film of amorphous Al$_{0.8}$Zr$_{0.2}$O$_{1.6}$ on GaN by dielectric-dependent PBE0 (remark: a learned potential made the glass) -> calculated insulator gap 6.919 eV
film of amorphous HfO$_2$ on Si by dielectric-dependent PBE0 (remark: a learned potential made the glass; this method failed its lab check) -> calculated insulator gap 6.233 eV
film of amorphous Ti$_{0.6}$Al$_{0.4}$O$_{1.8}$ on 1L MoS$_2$ by dielectric-dependent PBE0 (remark: a learned potential made the glass; this method failed its lab check) -> calculated insulator gap 5.345 eV
film of amorphous La$_{0.9}$Ti$_{0.1}$O$_{1.55}$ on GaN by dielectric-dependent PBE0 (remark: a learned potential made the glass) -> calculated insulator gap 5.115 eV
amorphous Al0.5Si0.5O1.5N0.17 on 4H-SiC by dielectric-dependent PBE0 (remark: a learned potential made the glass) -> calculated insulator gap 7.489 eV
film of amorphous Si$_{0.6}$Dy$_{0.4}$O$_{1.54}$N$_{0.17}$ on GaN by dielectric-dependent PBE0 (remark: a learned potential made the glass; 4f levels left out) -> calculated insulator gap 6.723 eV
film of amorphous Hf$_{0.1}$Si$_{0.9}$O$_2$ on Ge by dielectric-dependent PBE0 (remark: a learned potential made the glass; this method failed its lab check) -> calculated insulator gap 9.132 eV
film of amorphous Ge$_{0.6}$Al$_{0.4}$O$_{1.1}$N$_{0.47}$ on 4H-SiC by dielectric-dependent PBE0 (remark: a learned potential made the glass) -> calculated insulator gap 5.123 eV